Calculated properties

orthorhombic Ba2BiFeS5 (space group Pnma); r2SCAN+rVV10; magnetic moment 0.00 μB/atom
monoclinic Pd2Au8Zn (space group C2/m); r2SCAN meta-GGA; real part of the dielectric function at 633 nm -8.5; imaginary part of the dielectric function at 633 nm 13